Q: What does r2SCAN+rVV10 give for Tl2NpPu2S6 (space group C2/m)?
A: The energy above hull is 46 meV/atom, the cohesive energy is 4.81 eV/atom and the density is 6.95 g/cm³.

Q: What does r2SCAN with HSE06 band edges give for a Mg substitutional on Na in NaYRuH6 (space group F-43m)?
A: The transition level above valence band (+1/0) is 3.88 eV and the transition level below conduction band (+1/0) is 0.06 eV.

Q: What does r2SCAN+rVV10 give for the 119Sn Mössbauer resonance in Sr4SnAt4 (space group C2/m)?
A: The isomer shift against CaSnO3 or SnO2 (Sn) is 1.86 mm/s, the quadrupole splitting (Sn) is 0.31 mm/s, the field gradient Vzz (Sn) is -3.40 ×10²¹ V/m² and the field gradient's asymmetry (Sn) is 0.82.

Task: estimate the r2SCAN+rVV10 result for Mg3InBi (space group Cmcm).
Answer: volume 24.0 Å³/atom

Q: What does HSE06 give for substitutional Bi next to substitutional S in germanium?
A: The binding energy (positive if they attract) (Fermi level at the valence band's top) is 0.49 eV, the binding energy (positive if they attract) (Fermi level at mid-gap) is 1.16 eV and the binding energy (positive if they attract) (Fermi level at the conduction band's bottom) is 1.35 eV.

Q: What does PBEsol give for AlGa2PSb2 (space group Cm)?
A: The volume is 25.9 Å³/atom.

Q: What does r2SCAN with the coupling to phonons give for Ti4Ta2C5 (space group C2/m)?
A: The Sommerfeld coefficient γ in r2SCAN is 10.59 mJ/(mol K²).

Task: estimate the r2SCAN+rVV10 result for the K(110)/ζ-Fe2N-structured V2C(111) interface.
Answer: work of separation 1.01 J/m², work of adhesion (at most twice the metal's surface energy) 0.26 J/m², contact angle 0 degrees and spacing 1.98 Å